Computed values

According to r²SCAN, monoclinic Sr6AlRu2O12 in C2/m (remark: may be too low, without LO-TO splitting) has a highest phonon frequency ω_max of 782 1/cm. At the PBEsol+DMFT level, rhombohedral PdNi5Te6Se2 in R3m (-1% (0001) biaxial strain) shows a max. long-lived d moment (PM state) of 0.124 Bohr magnetons, a maximum equal-time d-shell moment of 1.038 Bohr magnetons and a quasiparticle mass renormalization of 1.238. At the r²SCAN level, cubic K6O(PO4)Cl in F-43m shows a shortest P–O distance of 1.55 Å, a shortest K–O distance of 2.51 Å and a shortest K–Cl distance of 3.71 Å. According to PET-OMAD-S (machine-learned potential), orthorhombic Ti3WCN2 in Imm2 has a volume of 10.7 A^3/atom. According to r²SCAN, tetragonal La2Pd3AuGa4 in P-4m2 has a near-Fermi-level density of states (DOS, window half-width ≈ 0.4 eV) of 0.619 states/eV per atom. According to DFT-LDA, orthorhombic In3AlPAs3 in Pmm2 (at 4 GPa) has a calculated lowest direct band-gap energy E_dir of 0.598 eV. At the r²SCAN with HSE06 band edges level, Ba on K's site in K3B6O10Br in R3m shows an emission linewidth at 300 K for hole capture by the 0 charge state of 1.13 eV. According to r²SCAN+DMFT at 600 K with a fixed double counting, bcc Fe in Im-3m has a DMFT-calculated S²/ρ in the PM phase at 600 K of 0.0 μW/(cm K²). At the r²SCAN level, the (101) tetragonal Ti5Sb3 surface in I4/mcm (7.2 Å slab) shows a calculated band gap of 0.00 eV. At the r²SCAN level, monoclinic Hf2Rh5PtB in Cm shows a volumetric mass density of 13.74 g cm⁻³, a decomposition energy (negative if stable) of 136 meV/atom, an E_coh of 6.57 eV per atom and an electronic density of states at the Fermi level N(EF) of 0.88 per eV per atom. At the r²SCAN+U level, CoTiF6 in R-3 shows a Co root mean square displacement (1D RMSD) at 298 K of 0.090 Å, a Ti root mean square displacement (1D RMSD) at 298 K of 0.085 Å and a F root mean square displacement (1D RMSD) at 298 K of 0.122 Å. According to r²SCAN+rVV10, rhombohedral Ba4N2I in R-3m has a volume of 33.0 A^3/atom. At the r²SCAN with spin–orbit coupling level, orthorhombic mercury monoxide shows an intrinsic Seebeck coefficient along the a axis at 900 K of -449 μV K⁻¹, an undoped b-axis Seebeck coefficient at 900 K of 570 μV K⁻¹ and an intrinsic Scc(900 K) of -736 μV K⁻¹. According to r²SCAN+rVV10 with HSE06 band edges, a Sc2O3(100) (Ia-3)/BaS3(001) (P-421m) junction has a valence band discontinuity ΔEv (positive if higher in the film) of -1.71 eV and a conduction band discontinuity ΔEc (positive if higher in the film) of 1.52 eV. At the r²SCAN+rVV10 level, rhombohedral Zr5As2Te4 in R-3m shows a lattice strain on going from bulk to free-standing monolayer of 0.0 %, a center-to-center distance between adjacent layers in the bulk of 20.60 Å and a shortest distance between atoms in adjacent layers of 3.96 Å. According to r²SCAN, tetragonal VNiIr2 in P4/mmm has a local magnetic moment on V of -0.36 Bohr magnetons, a local magnetic moment on Ni of 0.37 Bohr magnetons and a local magnetic moment on Ir of 0.20 Bohr magnetons.